Calculated properties

We ran r2SCAN+rVV10 on v_Te× in BiSbTe in Pnma and found that its vacancy-induced change in total magnetic moment is 0.00 Bohr magnetons.